Simulation summary

[self-consistent phonons (a learned potential corrected by r2SCAN, on DFT's structure as the potential relaxed it when warm)] B1 YN: temperature from which it is stable by SCPH in a potential corrected to r2SCAN = 0.0 K, anharmonicity σ, without zero-point motion, at 600 K by SCPH in a potential corrected to r2SCAN = 0.23, static frequency of the softest mode that doubles the cell at 600 K by SCPH in a potential corrected to r2SCAN = 132 cm⁻¹, static frequency of the lowest optical mode at Γ at 600 K by SCPH in a potential corrected to r2SCAN = 225 cm⁻¹, static frequency of the lowest optical mode at Γ, if it's polar, at 600 K by SCPH in a potential corrected to r2SCAN = 225 cm⁻¹, lowest static frequency in the superlattice at 600 K by SCPH in a potential corrected to r2SCAN = 82 cm⁻¹